Simulation summary

We ran HSE06 with spin–orbit coupling on triclinic ZnIn2TeSe3 (space group P1, no. 1) and found that its thermopower of the undoped material at 900 K assuming DOS-proportional scattering is -848 uV/K.

We ran r2SCAN with spin–orbit coupling on BaInGeF (space group P4/nmm) (remark: The undoped crystal's own electrons and holes change the coefficient by 10 μV/K or more up to 10²⁰ per cm³ at 300 K, up to 10²¹ at 600 K and up to 10²¹ at 900 K, and the second set's often at heavier doping and lower temperature too. Those values, of which some even have their sign reversed, hang on the overlap, and on giving electrons and holes the same relaxation time. r2SCAN can close a real gap. HSE06 gives these bands no gap) and found that its thermopower of the undoped material at 600 K assuming DOS-proportional scattering is -8 uV/K and its thermopower of the undoped material at 900 K assuming DOS-proportional scattering is -20 uV/K.

We ran HSE06 with spin–orbit coupling on tetragonal NbAs (space group I4_1md, no. 109) and found that its thermopower of the undoped material at room temperature assuming DOS-proportional scattering is 40 uV/K, its thermopower of the undoped material at 600 K assuming DOS-proportional scattering is 31 uV/K and its thermopower of the undoped material at 900 K assuming DOS-proportional scattering is 24 uV/K.

When cubic Ga8BiAs7 (space group F-43m, no. 216) is calculated with r2SCAN with spin–orbit coupling (remark: The undoped crystal's own electrons and holes change the coefficient by 10 μV/K or more up to 10¹⁹ per cm³ at 300 K, up to 10¹⁹ at 600 K and up to 10²⁰ at 900 K, and the second set's often at heavier doping and lower temperature too. Those values, of which some even have their sign reversed, hang on the gap, and on giving electrons and holes the same relaxation time. r2SCAN can close a real gap), the thermopower of the undoped material at room temperature assuming DOS-proportional scattering is -35 uV/K, the thermopower of the undoped material at 600 K assuming DOS-proportional scattering is -40 uV/K and the thermopower of the undoped material at 900 K assuming DOS-proportional scattering is -41 uV/K.

We ran r2SCAN with spin–orbit coupling on orthorhombic Sr3AlAs3 (space group Cmce, no. 64) (remark: The undoped crystal's own electrons and holes change the coefficient by 10 μV/K or more up to 10¹⁸ per cm³ at 900 K, and the second set's often at heavier doping and lower temperature too. Those values hang on the gap, and on giving electrons and holes the same relaxation time. r2SCAN usually makes a gap too narrow. HSE06 gives these bands a gap of 1.52 eV) and found that its thermopower of the undoped material at 600 K assuming DOS-proportional scattering is -893 uV/K and its thermopower of the undoped material at 900 K assuming DOS-proportional scattering is -648 uV/K.

We ran HSE06 with spin–orbit coupling on orthorhombic BaCaZnP2 (space group Cmc2_1, no. 36) and found that its thermopower of the undoped material at 600 K assuming DOS-proportional scattering is -734 uV/K and its thermopower of the undoped material at 900 K assuming DOS-proportional scattering is -530 uV/K.

We ran r2SCAN with spin–orbit coupling on HgCdSeS (space group R3m) (remark: The undoped crystal's own electrons and holes change the coefficient by 10 μV/K or more up to 10¹⁸ per cm³ at 300 K, up to 10¹⁹ at 600 K and up to 10²⁰ at 900 K, and the second set's often at heavier doping and lower temperature too. Those values, of which some even have their sign reversed, hang on the gap, and on giving electrons and holes the same relaxation time. r2SCAN usually makes a gap too narrow. HSE06 gives these bands a gap of 0.58 eV) and found that its thermopower of the undoped material at room temperature assuming DOS-proportional scattering is -205 uV/K, its thermopower of the undoped material at 600 K assuming DOS-proportional scattering is -101 uV/K and its thermopower of the undoped material at 900 K assuming DOS-proportional scattering is -73 uV/K.

We ran r2SCAN with spin–orbit coupling on monoclinic AgZnInTe3 (space group Cm, no. 8) (remark: The undoped crystal's own electrons and holes change the coefficient by 10 μV/K or more up to 10¹⁸ per cm³ at 600 K and up to 10¹⁹ at 900 K, and the second set's often at heavier doping and lower temperature too. Those values hang on the gap, and on giving electrons and holes the same relaxation time. r2SCAN usually makes a gap too narrow. HSE06 gives these bands a gap of 0.87 eV) and found that its thermopower of the undoped material at room temperature assuming DOS-proportional scattering is -799 uV/K, its thermopower of the undoped material at 600 K assuming DOS-proportional scattering is -404 uV/K and its thermopower of the undoped material at 900 K assuming DOS-proportional scattering is -266 uV/K.